DFT results

[GFN1-xTB (tight binding)] AlB₃N₃P (R3m): conventional cell volume (hexagonal axes, 24 atoms) = 211.7 Å³
[DFT-r2SCAN] BaThAlP₃ (Cmcm): volume of the conventional unit cell (24 atoms) = 652.6 Å³
[DFT-HSE06] CrPt2Ga (P4/mmm): cell volume = 59.39 Å³, number of atoms in the cell = 4
[DFT (LDA)] Co₇Ge₄ (P6̄m2): volume of the unit cell = 126.5 Å³, number of formula units Z = 1, volume per atom = 11.50 Å³
[DFT-r2SCAN] zinc-blende HgSe: unit cell volume (8 atoms) = 236.4 Å³
[MS-PBEl] B1 CdSe: volume of the unit cell = 186.7 Å³, number of formula units Z = 4, volume per atom = 23.33 Å³
[r2SCAN+D3(BJ)] SnMoS₄ (P6̄m2): conventional cell volume (6 atoms) = 120.2 Å³
[DFT-r2SCAN] Li₃GaP₂ (Ibam): unit cell volume = 395.0 Å³, number of formula units Z = 4